With r²SCAN+SOC, we obtain for holes in SrYCuTe2S (space group Cmcm) (remark: The undoped crystal's own electrons and holes change the coefficient by 10 μV/K or more up to 10¹⁸ per cm³ at 900 K, and the second set's often at heavier doping and lower temperature too. Those values hang on the gap, and on giving electrons and holes the same relaxation time. r2SCAN usually makes a gap too narrow. HSE06 gives these bands a gap of 1.04 eV) a thermopower S with 1e+18 carriers/cm³ at 600 K of 553 uV/K, a thermopower S with 1e+19 carriers/cm³ at 600 K of 361 uV/K, a thermopower S with 1e+20 carriers/cm³ at 600 K of 188 uV/K and a thermopower S with 1e+21 carriers/cm³ at 600 K of 60 uV/K.

Calculations on p-type conduction in Cs2PtH6 (space group Fm-3m) with HSE06+SOC yield a thermopower S with 1e+18 carriers/cm³ at 600 K of 785 uV/K, a thermopower S with 1e+19 carriers/cm³ at 600 K of 587 uV/K, a thermopower S with 1e+20 carriers/cm³ at 600 K of 389 uV/K and a thermopower S with 1e+21 carriers/cm³ at 600 K of 194 uV/K.

Calculations on conduction-band electrons in tetragonal ZrO2 with HSE06+SOC yield a thermopower S with 1e+18 carriers/cm³ at 600 K of -578 uV/K, a thermopower S with 1e+19 carriers/cm³ at 600 K of -381 uV/K, a thermopower S with 1e+20 carriers/cm³ at 600 K of -195 uV/K and a thermopower S with 1e+21 carriers/cm³ at 600 K of -92 uV/K.

Calculations on conduction-band electrons in Bi2TiO5 (space group Cmc21) with HSE06+SOC yield a thermopower S with 1e+18 carriers/cm³ at 600 K of -540 uV/K, a thermopower S with 1e+19 carriers/cm³ at 600 K of -344 uV/K, a thermopower S with 1e+20 carriers/cm³ at 600 K of -164 uV/K and a thermopower S with 1e+21 carriers/cm³ at 600 K of -39 uV/K.

With HSE06+SOC, we obtain for conduction-band electrons in TlF (space group Pbcm) a thermopower S with 1e+18 carriers/cm³ at 600 K of -587 uV/K, a thermopower S with 1e+19 carriers/cm³ at 600 K of -390 uV/K, a thermopower S with 1e+20 carriers/cm³ at 600 K of -201 uV/K and a thermopower S with 1e+21 carriers/cm³ at 600 K of -60 uV/K.

With r²SCAN+SOC, we obtain for p-type conduction in Ag2GeTeS2 (space group Imm2) (remark: The undoped crystal's own electrons and holes change the coefficient by 10 μV/K or more up to 10¹⁸ per cm³ at 600 K and up to 10¹⁹ at 900 K, and the second set's often at heavier doping and lower temperature too. Those values, of which some even have their sign reversed, hang on the gap, and on giving electrons and holes the same relaxation time. r2SCAN usually makes a gap too narrow. HSE06 gives these bands a gap of 0.97 eV) a thermopower S with 1e+18 carriers/cm³ at 600 K of 267 uV/K, a thermopower S with 1e+19 carriers/cm³ at 600 K of 365 uV/K, a thermopower S with 1e+20 carriers/cm³ at 600 K of 187 uV/K and a thermopower S with 1e+21 carriers/cm³ at 600 K of 64 uV/K.

With r²SCAN+SOC, we obtain for p-type conduction in Sr(SCN)2 (space group C2/c) a thermopower S with 1e+18 carriers/cm³ at 600 K of 745 uV/K, a thermopower S with 1e+19 carriers/cm³ at 600 K of 547 uV/K, a thermopower S with 1e+20 carriers/cm³ at 600 K of 350 uV/K and a thermopower S with 1e+21 carriers/cm³ at 600 K of 159 uV/K.

With HSE06+SOC, we obtain for conduction-band electrons in AgBSe2 (space group C2/c) a thermopower S with 1e+18 carriers/cm³ at 600 K of -650 uV/K, a thermopower S with 1e+19 carriers/cm³ at 600 K of -453 uV/K, a thermopower S with 1e+20 carriers/cm³ at 600 K of -262 uV/K and a thermopower S with 1e+21 carriers/cm³ at 600 K of -106 uV/K.

Calculations on p-type conduction in TiGeO3 (space group I4/m) with r²SCAN+U+SOC yield a thermopower S with 1e+18 carriers/cm³ at 600 K of 650 uV/K, a thermopower S with 1e+19 carriers/cm³ at 600 K of 453 uV/K, a thermopower S with 1e+20 carriers/cm³ at 600 K of 266 uV/K and a thermopower S with 1e+21 carriers/cm³ at 600 K of 136 uV/K.

With r²SCAN+SOC, we obtain for electrons in rutile GeO2 (space group P42/mnm) a thermopower S with 1e+18 carriers/cm³ at 600 K of -414 uV/K, a thermopower S with 1e+19 carriers/cm³ at 600 K of -223 uV/K and a thermopower S with 1e+20 carriers/cm³ at 600 K of -76 uV/K.

Calculations on conduction-band electrons in Ag2SnTeSe2 (space group Cmc21) with HSE06+SOC yield a thermopower S with 1e+18 carriers/cm³ at 600 K of -285 uV/K, a thermopower S with 1e+19 carriers/cm³ at 600 K of -122 uV/K and a thermopower S with 1e+20 carriers/cm³ at 600 K of -47 uV/K.

With r²SCAN+SOC, we obtain for p-type conduction in Hg4Te3Se (space group Pmn21) (remark: The undoped crystal's own electrons and holes change the coefficient by 10 μV/K or more up to 10¹⁹ per cm³ at 300 K, up to 10²⁰ at 600 K and up to 10²⁰ at 900 K, and the second set's often at heavier doping and lower temperature too. Those values, of which some even have their sign reversed, hang on the gap, and on giving electrons and holes the same relaxation time. r2SCAN usually makes a gap too narrow. HSE06 gives these bands no gap) a thermopower S with 1e+18 carriers/cm³ at 600 K of -65 uV/K, a thermopower S with 1e+19 carriers/cm³ at 600 K of -4 uV/K, a thermopower S with 1e+20 carriers/cm³ at 600 K of 152 uV/K and a thermopower S with 1e+21 carriers/cm³ at 600 K of 49 uV/K.

With HSE06+SOC, we obtain for conduction-band electrons in CaPdSeO6 (space group P312) a thermopower S with 1e+18 carriers/cm³ at 600 K of -790 uV/K, a thermopower S with 1e+19 carriers/cm³ at 600 K of -592 uV/K, a thermopower S with 1e+20 carriers/cm³ at 600 K of -394 uV/K and a thermopower S with 1e+21 carriers/cm³ at 600 K of -201 uV/K.

With HSE06+SOC, we obtain for conduction-band electrons in Ba3P2S8 (space group P-3m1) a thermopower S with 1e+18 carriers/cm³ at 600 K of -517 uV/K, a thermopower S with 1e+19 carriers/cm³ at 600 K of -323 uV/K, a thermopower S with 1e+20 carriers/cm³ at 600 K of -152 uV/K and a thermopower S with 1e+21 carriers/cm³ at 600 K of -42 uV/K.

With r²SCAN+SOC, we obtain for electrons in stibioclaudetite (SbAsO3) (space group P21/c) a thermopower S with 1e+18 carriers/cm³ at 600 K of -665 uV/K, a thermopower S with 1e+19 carriers/cm³ at 600 K of -467 uV/K, a thermopower S with 1e+20 carriers/cm³ at 600 K of -274 uV/K and a thermopower S with 1e+21 carriers/cm³ at 600 K of -107 uV/K.

Calculations on p-type conduction in MgB2C2 (space group Pnnm) with r²SCAN+SOC yield a thermopower S with 1e+18 carriers/cm³ at 600 K of 601 uV/K, a thermopower S with 1e+19 carriers/cm³ at 600 K of 404 uV/K, a thermopower S with 1e+20 carriers/cm³ at 600 K of 222 uV/K and a thermopower S with 1e+21 carriers/cm³ at 600 K of 111 uV/K.

With HSE06+SOC, we obtain for p-type conduction in rhombohedral Ca3SiO5 (space group R3m) a thermopower S with 1e+18 carriers/cm³ at 600 K of 744 uV/K, a thermopower S with 1e+19 carriers/cm³ at 600 K of 545 uV/K, a thermopower S with 1e+20 carriers/cm³ at 600 K of 347 uV/K and a thermopower S with 1e+21 carriers/cm³ at 600 K of 154 uV/K.

Calculations on p-type conduction in β-MoO3 (space group P21/c) with r²SCAN+SOC yield a thermopower S with 1e+18 carriers/cm³ at 600 K of 818 uV/K, a thermopower S with 1e+19 carriers/cm³ at 600 K of 619 uV/K, a thermopower S with 1e+20 carriers/cm³ at 600 K of 421 uV/K and a thermopower S with 1e+21 carriers/cm³ at 600 K of 222 uV/K.

With HSE06+SOC, we obtain for p-type conduction in Pb2ZrTiO6 (space group R3m) a thermopower S with 1e+18 carriers/cm³ at 600 K of 645 uV/K, a thermopower S with 1e+19 carriers/cm³ at 600 K of 447 uV/K, a thermopower S with 1e+20 carriers/cm³ at 600 K of 253 uV/K and a thermopower S with 1e+21 carriers/cm³ at 600 K of 89 uV/K.

Calculations on conduction-band electrons in Al2GeO (space group I-42d) with r²SCAN+SOC (remark: The undoped crystal's own electrons and holes change the coefficient by 10 μV/K or more up to 10²⁰ per cm³ at 300 K, up to 10²⁰ at 600 K and up to 10²⁰ at 900 K, and the second set's often at heavier doping and lower temperature too. Those values, of which some even have their sign reversed, hang on the overlap, and on giving electrons and holes the same relaxation time. r2SCAN can close a real gap. HSE06 gives these bands no gap) yield a thermopower S with 1e+18 carriers/cm³ at 600 K of 16 uV/K, a thermopower S with 1e+19 carriers/cm³ at 600 K of 15 uV/K, a thermopower S with 1e+20 carriers/cm³ at 600 K of 7 uV/K and a thermopower S with 1e+21 carriers/cm³ at 600 K of -32 uV/K.

With r²SCAN+SOC, we obtain for p-type conduction in YIn(PO4)2 (space group I-4m2) a thermopower S with 1e+18 carriers/cm³ at 600 K of 784 uV/K, a thermopower S with 1e+19 carriers/cm³ at 600 K of 586 uV/K, a thermopower S with 1e+20 carriers/cm³ at 600 K of 390 uV/K and a thermopower S with 1e+21 carriers/cm³ at 600 K of 208 uV/K.

With r²SCAN+SOC, we obtain for electrons in YBi2O4F (space group P4/mmm) a thermopower S with 1e+18 carriers/cm³ at 600 K of -434 uV/K, a thermopower S with 1e+19 carriers/cm³ at 600 K of -241 uV/K and a thermopower S with 1e+20 carriers/cm³ at 600 K of -87 uV/K.

Calculations on conduction-band electrons in Ag2BeSnSe4 (space group I-4) with r²SCAN+SOC (remark: The undoped crystal's own electrons and holes change the coefficient by 10 μV/K or more up to 10¹⁸ per cm³ at 900 K, and the second set's often at heavier doping and lower temperature too. Those values hang on the gap, and on giving electrons and holes the same relaxation time. r2SCAN usually makes a gap too narrow. HSE06 gives these bands a gap of 1.39 eV) yield a thermopower S with 1e+18 carriers/cm³ at 600 K of -332 uV/K, a thermopower S with 1e+19 carriers/cm³ at 600 K of -156 uV/K and a thermopower S with 1e+20 carriers/cm³ at 600 K of -76 uV/K.

With r²SCAN+SOC, we obtain for p-type conduction in orthorhombic perovskite YScO3 a thermopower S with 1e+18 carriers/cm³ at 600 K of 705 uV/K, a thermopower S with 1e+19 carriers/cm³ at 600 K of 507 uV/K, a thermopower S with 1e+20 carriers/cm³ at 600 K of 314 uV/K and a thermopower S with 1e+21 carriers/cm³ at 600 K of 154 uV/K.